Computed values

DD-RSH-CAM predicts that a Se monovacancy (V_Se) in Bi2Se2S (Pnma, orthorhombic) (Wyckoff position 4c at (0.22, 0.25, 0.3)) (remark: further charges may be stable) has a (2+/0) charge transition level above the VBM of 1.36 eV and a (2+/0) charge transition level below the CBM of 0.11 eV.
DFT-r2SCAN predicts that the O–Ga complex (O_i–Ga_Ge) in Ge (remark: at or just beyond a band edge in HSE06) has a (1+/1-) charge transition level above the VBM of -0.29 eV.
DD-RSH-CAM predicts that an O monovacancy (V_O) in BaMoO4 (P21/m, monoclinic) (on the 2e position, fractional coordinates 0.8, 0.25, 0.79) (remark: further charges may be stable) has a (2+/1+) charge transition level above the VBM of 4.58 eV, a (2+/1+) charge transition level below the CBM of 2.98 eV, a (1+/0) charge transition level above the VBM of 6.19 eV and a (1+/0) charge transition level below the CBM of 1.38 eV.
DFT-HSE06 predicts that Cl incorporated on the O sublattice (Cl_O) in orthorhombic La2TiO5 (Wyckoff position 4c at (0.26, 0.25, 0.38)) has a (1+/0) charge transition level above the VBM of 4.00 eV, a (1+/0) charge transition level below the CBM of 1.13 eV and a (0/1-) charge transition level above the VBM of 4.58 eV.
r²SCAN with HSE06 band edges predicts that a native Y interstitial (Y_i) in YAgSe2 (P212121, orthorhombic) (remark: further charges may be stable; From another starting structure this defect rearranged the whole cell, so a lower form exists, its energies are upper limits, and its levels may be wrong) has a (3+/2+) charge transition level above the VBM of 1.40 eV, a (3+/2+) charge transition level below the CBM of 0.66 eV, a (2+/1+) charge transition level above the VBM of 1.76 eV, a (2+/1+) charge transition level below the CBM of 0.29 eV, a (1+/0) charge transition level above the VBM of 1.82 eV and a (1+/0) charge transition level below the CBM of 0.23 eV.
DFT-HSE06 predicts that a Pd monovacancy (V_Pd) in ZnPdF6 (R-3, rhombohedral) (remark: further charges may be stable) has a (0/1-) charge transition level above the VBM of 1.97 eV and a (0/1-) charge transition level below the CBM of 1.89 eV.
DD-RSH-CAM gives F incorporated on the O sublattice (F_O) in α-ZnP2O6 (crystallographic site 8f, atomic coordinates (0.15, 0.26, 0.19)) a (1+/1-) charge transition level above the VBM of 6.96 eV and a (1+/1-) charge transition level below the CBM of 2.81 eV.
DD-RSH-CAM predicts that C incorporated on the N sublattice (C_N) in Zn2SnSiN4 (Pmn21, orthorhombic) (4b site (0.22, 0.82, 0.89)) (remark: further charges may be stable) has a (0/1-) charge transition level above the VBM of 1.53 eV and a (0/1-) charge transition level below the CBM of 1.48 eV.